{"compound": "AgPdGaO4", "space_group": "Imma", "method": "r2SCAN meta-GGA", "average Bader charge of Ag [e]": 0.76, "average Bader charge of Pd [e]": 1.41, "average Bader charge of Ga [e]": 1.97, "average Bader charge of O [e]": -1.03}
{"compound": "C15H18Cl2O3", "space_group": "P-1", "method": "r²SCAN+rVV10", "average Bader charge of C [e]": 0.18, "average Bader charge of H [e]": 0.08, "average Bader charge of O [e]": -1.19, "average Bader charge of Cl [e]": -0.25}
{"compound": "Sr3ZnSn2", "space_group": "Pnma", "method": "r2SCAN meta-GGA", "average Bader charge of Sr [e]": 1.33, "average Bader charge of Zn [e]": -0.45, "average Bader charge of Sn [e]": -1.78}
{"compound": "CsSrRhF6", "space_group": "Imma", "method": "r2SCAN meta-GGA", "average Bader charge of Cs [e]": 0.94, "average Bader charge of Sr [e]": 1.73, "average Bader charge of Rh [e]": 1.67, "average Bader charge of F [e]": -0.72}
{"compound": "Tl2PdF8", "space_group": "C2/m", "method": "r2SCAN meta-GGA", "average Bader charge of Tl [e]": 1.96, "average Bader charge of Pd [e]": 1.41, "average Bader charge of F [e]": -0.67}
{"compound": "RbHgI3·H2O", "space_group": "Cc", "method": "r²SCAN+rVV10", "average Bader charge of Rb [e]": 0.86, "average Bader charge of Hg [e]": 0.42, "average Bader charge of O [e]": -1.22, "average Bader charge of H [e]": 0.59, "average Bader charge of I [e]": -0.41}
{"compound": "TaNb6Al", "space_group": "Pm-3", "method": "r2SCAN meta-GGA", "average Bader charge of Ta [e]": -0.45, "average Bader charge of Nb [e]": 0.14, "average Bader charge of Al [e]": -0.41}
{"compound": "Ni3Pt", "space_group": "Cmmm", "method": "r2SCAN meta-GGA", "average Bader charge of Ni [e]": 0.21, "average Bader charge of Pt [e]": -0.62}